Calculated properties

When FeCrO3 in C2/m is calculated with HSE06, the volume of the unit cell is 214.8 Å³, the number of atoms in the cell is 20 and the volume per atom is 10.74 Å³. We ran r2SCAN on YCu2 in P6/mmm and found that its unit cell volume (3 atoms) is 54.57 Å³ and its volume per atom is 18.19 Å³. When InGaP2 in Cm is calculated with GFN1-xTB (tight binding), the cell volume V is 193.0 Å³ and the number of atoms in the cell is 8. When RbNa6Zn8InF24 in R3 is calculated with r2SCAN+rVV10, the conventional cell volume (hexagonal axes) is 1451 Å³ and the number of atoms in the cell is 120.